Formula & Symmetry & Functional & Result \\
\hline
MgRuGa & Pmmm, #47 & hybrid DFT (HSE06) & density of states within about 0.2 eV of the Fermi level 0.324 states/eV per atom; mean Fermi velocity 7.404 10⁵ m/s \\
Ca4MgAg3 & P4/mmm & DFT (r2SCAN) & states at the Fermi level per eV per atom of its element (Ca 3d) 0.92; states at the Fermi level per eV per atom of its element (Ag 4d) 0.034 \\